{"formula": "SnMnCrO6", "sg": "P312", "xc": "PBEsol", "unit-cell volume [Å³]": 90.99, "number of atoms in the cell": 9}
{"formula": "In4SbAs3Sn4S4", "sg": "R3m", "xc": "r²SCAN", "volume of the conventional unit cell (hexagonal axes, 48 atoms) [Å³]": 1359}
{"formula": "AgIn2Li", "sg": "P4/mmm", "xc": "r²SCAN", "unit cell volume [Å³]": 79.84, "number of formula units Z": 1}
{"formula": "BaZr12C9O6", "sg": "C2/m", "xc": "r²SCAN", "conventional cell volume (Z = 2) [Å³]": 819.8}
{"formula": "AlInSbAs", "sg": "P3m1", "xc": "r²SCAN", "unit cell volume [Å³]": 115.5, "number of formula units Z": 1, "volume per atom [Å³]": 28.89}
{"formula": "HgGa6SnAs8", "sg": "F-43m", "xc": "r2SCAN+rVV10", "cell volume V [Å³]": 1531, "number of atoms in the cell": 64}
{"formula": "Pb2ZnSn3S6", "sg": "C2/m", "xc": "optB88-vdW", "cell volume V (Z = 2) [Å³]": 615.3, "volume per atom [Å³]": 25.64}
{"formula": "YLuZr", "sg": "P3m1", "xc": "PBEsol", "conventional cell volume (3 atoms) [Å³]": 78.99, "volume per atom [Å³]": 26.33}
{"formula": "TiCrO5", "sg": "Cc", "xc": "r2SCAN+rVV10", "unit cell volume [Å³]": 362.0, "number of formula units Z": 4}
{"formula": "WMoS4", "sg": "Pmm2", "xc": "r2SCAN+D4", "unit cell volume [Å³]": 119.2, "number of atoms in the cell": 6}
{"formula": "WSSe", "sg": "R3m", "xc": "vdW-DF-C09", "unit cell volume (hexagonal axes, Z = 3) [Å³]": 168.2, "volume per atom [Å³]": 18.69}
{"formula": "GaF", "sg": "P4/nmm", "xc": "r²SCAN", "cell volume [Å³]": 64.20, "number of formula units Z": 2}
{"formula": "Au2Se4O11", "sg": "C2/c", "xc": "r²SCAN", "cell volume V (68 atoms) [Å³]": 1042, "volume per atom [Å³]": 15.32}
{"formula": "AuAgHf", "sg": "I4mm", "xc": "r²SCAN", "conventional cell volume (Z = 2) [Å³]": 110.1}
{"formula": "Ga3Y10Te3", "sg": "P-62m", "xc": "r²SCAN", "cell volume (Z = 1) [Å³]": 428.0}
{"formula": "ferruccite (NaBF4)", "sg": "Cmcm", "xc": "PET-MAD (a learned potential that was trained on r2SCAN), at its own relaxed structure and not DFT's", "conventional cell volume [Å³]": 277.7, "number of atoms in the cell": 24}